DFT results

| Crystal | Space group | System | Theory | Remark | Result |
|---|---|---|---|---|---|
| Sr2MgTeO6 | C2/m | electrons | HSE06 with spin–orbit coupling | - | Seebeck coefficient at 300 K (doping 1e+18 per cm³) -384 μV/K; Seebeck coefficient at 300 K (doping 1e+19 per cm³) -195 μV/K; Seebeck coefficient at 300 K (doping 1e+20 per cm³) -60 μV/K |
| Ba4In6O13 | Iba2 | holes | r2SCAN with spin–orbit coupling | The undoped crystal's own electrons and holes change the coefficient by 10 μV/K or more up to 10¹⁸ per cm³ at 900 K, and the second set's often at heavier doping and lower temperature too. Those values hang on the gap, and on giving electrons and holes the same relaxation time. r2SCAN usually makes a gap too narrow. HSE06 gives these bands a gap of 1.65 eV | Seebeck coefficient at 300 K (doping 1e+18 per cm³) 501 μV/K; Seebeck coefficient at 300 K (doping 1e+19 per cm³) 303 μV/K; Seebeck coefficient at 300 K (doping 1e+20 per cm³) 110 μV/K; Seebeck coefficient at 300 K (doping 1e+21 per cm³) 14 μV/K |
| Cu2InGaTe2Se2 | C2 | electrons | r2SCAN with spin–orbit coupling | The undoped crystal's own electrons and holes change the coefficient by 10 μV/K or more up to 10¹⁸ per cm³ at 600 K and up to 10¹⁹ at 900 K, and the second set's often at heavier doping and lower temperature too. Those values hang on the gap, and on giving electrons and holes the same relaxation time. r2SCAN usually makes a gap too narrow. HSE06 gives these bands a gap of 0.84 eV | Seebeck coefficient at 300 K (doping 1e+18 per cm³) -150 μV/K; Seebeck coefficient at 300 K (doping 1e+19 per cm³) -54 μV/K; Seebeck coefficient at 300 K (doping 1e+20 per cm³) -46 μV/K |
| Ba2HfZrS6 | Fm-3m | holes | HSE06 with spin–orbit coupling | - | Seebeck coefficient at 300 K (doping 1e+18 per cm³) 611 μV/K; Seebeck coefficient at 300 K (doping 1e+19 per cm³) 415 μV/K; Seebeck coefficient at 300 K (doping 1e+20 per cm³) 230 μV/K; Seebeck coefficient at 300 K (doping 1e+21 per cm³) 82 μV/K |
| RbAlF4 | P4/mbm | holes | HSE06 with spin–orbit coupling | - | Seebeck coefficient at 300 K (doping 1e+18 per cm³) 782 μV/K; Seebeck coefficient at 300 K (doping 1e+19 per cm³) 584 μV/K; Seebeck coefficient at 300 K (doping 1e+20 per cm³) 387 μV/K; Seebeck coefficient at 300 K (doping 1e+21 per cm³) 201 μV/K |
| Ba5SrTe6 | C2/m | holes | HSE06 with spin–orbit coupling | - | Seebeck coefficient at 300 K (doping 1e+18 per cm³) 470 μV/K; Seebeck coefficient at 300 K (doping 1e+19 per cm³) 275 μV/K; Seebeck coefficient at 300 K (doping 1e+20 per cm³) 108 μV/K; Seebeck coefficient at 300 K (doping 1e+21 per cm³) 38 μV/K |
| MgZnS2 | P-4m2 | holes | r2SCAN with spin–orbit coupling | - | Seebeck coefficient at 300 K (doping 1e+18 per cm³) 634 μV/K; Seebeck coefficient at 300 K (doping 1e+19 per cm³) 437 μV/K; Seebeck coefficient at 300 K (doping 1e+20 per cm³) 249 μV/K; Seebeck coefficient at 300 K (doping 1e+21 per cm³) 97 μV/K |
| BaCaAs2O7 | P-1 | electrons | r2SCAN with spin–orbit coupling | - | Seebeck coefficient at 300 K (doping 1e+18 per cm³) -405 μV/K; Seebeck coefficient at 300 K (doping 1e+19 per cm³) -214 μV/K; Seebeck coefficient at 300 K (doping 1e+20 per cm³) -70 μV/K |
| NbIrSi | Pnma | holes | r2SCAN with spin–orbit coupling | The undoped crystal's own electrons and holes change the coefficient by 10 μV/K or more up to 10²¹ per cm³ at 300 K, up to 10²¹ at 600 K and up to 10²¹ at 900 K, and the second set's often at heavier doping and lower temperature too. Those values, of which some even have their sign reversed, hang on the overlap, and on giving electrons and holes the same relaxation time. HSE06 gives these bands no gap | Seebeck coefficient at 300 K (doping 1e+18 per cm³) 0 μV/K; Seebeck coefficient at 300 K (doping 1e+19 per cm³) 0 μV/K; Seebeck coefficient at 300 K (doping 1e+20 per cm³) -1 μV/K; Seebeck coefficient at 300 K (doping 1e+21 per cm³) -2 μV/K |
| Al2TeS2 | I4_1md | electrons | r2SCAN with spin–orbit coupling | - | Seebeck coefficient at 300 K (doping 1e+18 per cm³) -445 μV/K; Seebeck coefficient at 300 K (doping 1e+19 per cm³) -263 μV/K; Seebeck coefficient at 300 K (doping 1e+20 per cm³) -159 μV/K; Seebeck coefficient at 300 K (doping 1e+21 per cm³) -67 μV/K |
| La2BiO5 | P2_1/c | electrons | r2SCAN with spin–orbit coupling | The undoped crystal's own electrons and holes change the coefficient by 10 μV/K or more up to 10²⁰ per cm³ at 300 K, up to 10²⁰ at 600 K and up to 10²¹ at 900 K, and the second set's often at heavier doping and lower temperature too. Those values hang on the gap, and on giving electrons and holes the same relaxation time. r2SCAN usually makes a gap too narrow. HSE06 gives these bands a gap of 0.11 eV | Seebeck coefficient at 300 K (doping 1e+18 per cm³) -11 μV/K; Seebeck coefficient at 300 K (doping 1e+19 per cm³) -36 μV/K; Seebeck coefficient at 300 K (doping 1e+20 per cm³) -133 μV/K; Seebeck coefficient at 300 K (doping 1e+21 per cm³) -45 μV/K |
| wurtzite CuH | - | electrons | r2SCAN with spin–orbit coupling | The undoped crystal's own electrons and holes change the coefficient by 10 μV/K or more up to 10¹⁸ per cm³ at 600 K and up to 10¹⁹ at 900 K, and the second set's often at heavier doping and lower temperature too. Those values hang on the gap, and on giving electrons and holes the same relaxation time. r2SCAN usually makes a gap too narrow. HSE06 gives these bands a gap of 1.46 eV | Seebeck coefficient at 300 K (doping 1e+18 per cm³) -503 μV/K; Seebeck coefficient at 300 K (doping 1e+19 per cm³) -306 μV/K; Seebeck coefficient at 300 K (doping 1e+20 per cm³) -126 μV/K; Seebeck coefficient at 300 K (doping 1e+21 per cm³) -28 μV/K |
| La4N2S3 | C2/m | holes | HSE06 with spin–orbit coupling | - | Seebeck coefficient at 300 K (doping 1e+18 per cm³) 566 μV/K; Seebeck coefficient at 300 K (doping 1e+19 per cm³) 370 μV/K; Seebeck coefficient at 300 K (doping 1e+20 per cm³) 187 μV/K; Seebeck coefficient at 300 K (doping 1e+21 per cm³) 71 μV/K |
| UB2O6 | C2/c | holes | r2SCAN with spin–orbit coupling | The holes are so heavy that they may hop rather than move in bands, which the calculation assumes | Seebeck coefficient at 300 K (doping 1e+18 per cm³) 693 μV/K; Seebeck coefficient at 300 K (doping 1e+19 per cm³) 495 μV/K; Seebeck coefficient at 300 K (doping 1e+20 per cm³) 300 μV/K; Seebeck coefficient at 300 K (doping 1e+21 per cm³) 130 μV/K |
| TaSeO5 | P1 | electrons | r2SCAN with spin–orbit coupling | - | Seebeck coefficient at 300 K (doping 1e+18 per cm³) -547 μV/K; Seebeck coefficient at 300 K (doping 1e+19 per cm³) -352 μV/K; Seebeck coefficient at 300 K (doping 1e+20 per cm³) -178 μV/K; Seebeck coefficient at 300 K (doping 1e+21 per cm³) -55 μV/K |
| Ca(HF2)2 | Fddd | holes | r2SCAN with spin–orbit coupling | The holes are so heavy that they may hop rather than move in bands, which the calculation assumes | Seebeck coefficient at 300 K (doping 1e+18 per cm³) 733 μV/K; Seebeck coefficient at 300 K (doping 1e+19 per cm³) 535 μV/K; Seebeck coefficient at 300 K (doping 1e+20 per cm³) 340 μV/K; Seebeck coefficient at 300 K (doping 1e+21 per cm³) 171 μV/K |
| CaHAsO4·2H2O | Cc | electrons | r2SCAN with spin–orbit coupling | - | Seebeck coefficient at 300 K (doping 1e+18 per cm³) -412 μV/K; Seebeck coefficient at 300 K (doping 1e+19 per cm³) -220 μV/K; Seebeck coefficient at 300 K (doping 1e+20 per cm³) -73 μV/K |
| ZnGa2GeN4 | I-42m | holes | HSE06 with spin–orbit coupling | - | Seebeck coefficient at 300 K (doping 1e+18 per cm³) 585 μV/K; Seebeck coefficient at 300 K (doping 1e+19 per cm³) 391 μV/K; Seebeck coefficient at 300 K (doping 1e+20 per cm³) 219 μV/K; Seebeck coefficient at 300 K (doping 1e+21 per cm³) 88 μV/K |
| Ag2InAlSe4 | I-4 | electrons | r2SCAN with spin–orbit coupling | - | Seebeck coefficient at 300 K (doping 1e+18 per cm³) -236 μV/K; Seebeck coefficient at 300 K (doping 1e+19 per cm³) -84 μV/K; Seebeck coefficient at 300 K (doping 1e+20 per cm³) -24 μV/K |
| Rb2Bi2(SeO3)3F2 | Cm | holes | HSE06 with spin–orbit coupling | - | Seebeck coefficient at 300 K (doping 1e+18 per cm³) 653 μV/K; Seebeck coefficient at 300 K (doping 1e+19 per cm³) 455 μV/K; Seebeck coefficient at 300 K (doping 1e+20 per cm³) 259 μV/K; Seebeck coefficient at 300 K (doping 1e+21 per cm³) 77 μV/K |
| SrAl2Si2O8 | P-3c1 | electrons | HSE06 with spin–orbit coupling | - | Seebeck coefficient at 300 K (doping 1e+18 per cm³) -397 μV/K; Seebeck coefficient at 300 K (doping 1e+19 per cm³) -207 μV/K; Seebeck coefficient at 300 K (doping 1e+20 per cm³) -69 μV/K |
| Sr2SeS | P4/mmm | holes | r2SCAN with spin–orbit coupling | - | Seebeck coefficient at 300 K (doping 1e+18 per cm³) 509 μV/K; Seebeck coefficient at 300 K (doping 1e+19 per cm³) 315 μV/K; Seebeck coefficient at 300 K (doping 1e+20 per cm³) 141 μV/K; Seebeck coefficient at 300 K (doping 1e+21 per cm³) 50 μV/K |
| NbBO4 | I4_1/amd | holes | r2SCAN with spin–orbit coupling | - | Seebeck coefficient at 300 K (doping 1e+18 per cm³) 636 μV/K; Seebeck coefficient at 300 K (doping 1e+19 per cm³) 438 μV/K; Seebeck coefficient at 300 K (doping 1e+20 per cm³) 243 μV/K; Seebeck coefficient at 300 K (doping 1e+21 per cm³) 78 μV/K |
| BaSr2(PO4)2 | R-3m | holes | HSE06 with spin–orbit coupling | - | Seebeck coefficient at 300 K (doping 1e+18 per cm³) 780 μV/K; Seebeck coefficient at 300 K (doping 1e+19 per cm³) 582 μV/K; Seebeck coefficient at 300 K (doping 1e+20 per cm³) 386 μV/K; Seebeck coefficient at 300 K (doping 1e+21 per cm³) 199 μV/K |